r2SCAN+rVV10 with HSE06 band edges predicts that Fm-3m Rb2TeCl6(111) with a P-3m1 CaO2H2(0001) overlayer has a valence band offset of CaO2H2 with respect to Rb2TeCl6 of -0.287 eV and a conduction band offset of CaO2H2 with respect to Rb2TeCl6 of 2.78 eV.